According to vdW-DF2, chromatite (CaCrO$_{4}$) has a volume of the conventional unit cell (Z = 4) of 348.9 Å³.

At the DFT-r2SCAN level, TiSiO4 [Cmmm] shows a volume of the conventional unit cell (Z = 2) of 109.4 Å³.

At the DFT-r2SCAN level, monoclinic Cs$_{2}$Au$_{2}$Bi [C2/c] shows a volume of the conventional unit cell of 1626 Å³, a number of formula units Z of 8 and a volume per atom of 40.65 Å³.

According to r2SCAN+D3(BJ), orthorhombic ZrPdZn$_{2}$ [Imm2] has a volume of the conventional unit cell (8 atoms) of 126.1 Å³.

At the DFT-r2SCAN level, orthorhombic YAsS [Pnma] shows a volume of the conventional unit cell of 253.6 Å³, a number of atoms in the cell of 12 and a volume per atom of 21.13 Å³.

According to r2SCAN+U+rVV10, monoclinic NaLiCo$_{2}$Cl$_{6}$ [C2/c] has a volume of the conventional unit cell of 900.8 Å³, a number of atoms in the cell of 40 and a volume per atom of 22.52 Å³.

At the rev-vdW-DF2 level, tetragonal SrTiO$_{3}$ [I4/mcm] shows a volume of the conventional unit cell (20 atoms) of 242.1 Å³.

At the PET-OMAD-S (machine-learned potential) level, rhombohedral Ga [R-3m] shows a volume of the conventional unit cell (hexagonal axes, 36 atoms) of 770.4 Å³.